{"formula": "Zr8OsRu", "sg": "P-1", "xc": "DFT-HSE06", "cell volume V [Å³]": 207.3, "number of formula units Z": 1}
{"formula": "NaCo3Ru4O12", "sg": "Im-3", "xc": "DFT-r2SCAN", "cell volume V (40 atoms) [Å³]": 403.6, "volume per atom [Å³]": 10.09}